According to r²SCAN, MnP-type IrSi has a cell volume (8 atoms) of 113.4 Å³. At the OFR2 level, ZrPdGa (space group P63/mmc) shows a conventional cell volume (6 atoms) of 99.87 Å³ and a volume per atom of 16.65 Å³. At the GGA-PBE level, 2H-GaP shows a cell volume V (Z = 2) of 83.64 Å³. According to GGA-PBEsol, FePt2Ni (space group P4/mmm) has a unit cell volume of 52.74 Å³, a number of atoms in the cell of 4 and a volume per atom of 13.18 Å³. At the GGA-PBEsol level, ZrAu4 (space group I4/mmm) (remark: doubtful: a reported test of magnetic order or of stability may not show what is said of it) shows a volume of the conventional unit cell (Z = 2) of 179.1 Å³. According to r²SCAN, Sr4Au (space group Pm-3m) has a volume of the conventional unit cell (Z = 1) of 239.3 Å³. According to PBE+U, Ba2CuO2Br (space group R-3m) has a cell volume (hexagonal axes, 18 atoms) of 474.0 Å³ and a volume per atom of 26.33 Å³. At the r²SCAN level, ordered Sn2.5Ge0.5C2 (space group Imm2) shows a unit cell volume (20 atoms) of 363.0 Å³. According to SevenNet-l3i5+D3(BJ) (machine-learned potential), InSbSeTe2 (space group R-3m) has a unit cell volume (hexagonal axes) of 860.3 Å³ and a number of atoms in the cell of 30. At the GGA-PBEsol level, CoAgCu3 (space group Imm2) shows a conventional cell volume (Z = 2) of 122.9 Å³. At the GGA-PBEsol level, Al6PSb5 (space group Pmmm) shows a cell volume V of 247.9 Å³, a number of formula units Z of 1 and a volume per atom of 20.66 Å³. According to r2SCAN+rVV10, PbCN2 (space group P2_1/m) has a cell volume of 129.8 Å³, a number of formula units Z of 2 and a volume per atom of 16.23 Å³. According to PET-MAD-S 1.6 (machine-learned potential), Pb6S5Se (space group P2/m) has a cell volume V of 326.7 Å³ and a number of formula units Z of 1. According to r²SCAN, Mn4BeB3 (space group Imm2) has a cell volume (Z = 2) of 140.5 Å³. According to WC, ScTaMoIr (space group F-43m) has a unit cell volume (Z = 4) of 259.3 Å³. According to r²SCAN, TiVO3 (space group R3c) has a cell volume V (hexagonal axes) of 306.6 Å³ and a number of formula units Z of 6. According to MACE-MPA-0+D3(BJ) (machine-learned potential), LiAuIn2Se4 (space group I-4) has a unit cell volume (Z = 2) of 420.7 Å³. At the PBE0+SOC level, Mg2Zn3S4Se (space group I-4m2) shows a volume of the unit cell of 432.2 Å³ and a number of formula units Z of 2. According to r2SCAN+rVV10, Ba32Ga12O (space group P-1) has a unit cell volume (45 atoms) of 1864 Å³. At the r²SCAN level, CaMoN2 (space group P63/mmc) shows a unit cell volume of 89.76 Å³ and a number of formula units Z of 2. According to HSE, GaSi2As (space group I-42d) has a cell volume V of 345.4 Å³, a number of formula units Z of 4 and a volume per atom of 21.59 Å³. According to MS-B86bl, NiIn4 (space group Im-3m) has a unit cell volume of 228.7 Å³, a number of atoms in the cell of 10 and a volume per atom of 22.87 Å³. At the r²SCAN level, Sc2Co3CuAu3 (space group Cm) shows a cell volume V of 274.7 Å³ and a number of atoms in the cell of 18. At the r²SCAN level, ZrZn (space group Pm-3m) shows a volume of the conventional unit cell (2 atoms) of 36.70 Å³.